Calculated properties

Formula  Symmetry  System  Theory  Remark  Resistivity from phonons at 300 K (in the basal plane) [μΩ cm]  Resistivity from phonons at 300 K (along c) [μΩ cm]  Electron-phonon coupling constant λ  Electrons' mean free path at 300 K [nm]
LaRu$_{2}$Si$_{2}$  #139  at the lattice parameters of LaNi$_{2}$Si$_{2}$  GGA-PBEsol  -  21.73  7.560  0.287  10.02
Al$_{3}$Ag  #123  at the lattice parameters of Ru$_{3}$Ag  GGA-PBEsol  -  2.679  4.539  0.256  26.28
HfV2NbN4  P-6m2  -  GGA-PBEsol  doubtful  19.22  159.1  0.209  10.20
SrRh$_{2}$P$_{2}$  #139  -  GGA-PBEsol  -  31.70  31.98  0.506  4.683